Simulation summary

We ran r2SCAN+rVV10 on CsBr₃ [Pnma, no. 62] and found that its lowest optical vibration at Γ is 19 cm⁻¹ and its highest vibration at Γ, with the longitudinal shift is 230 cm⁻¹.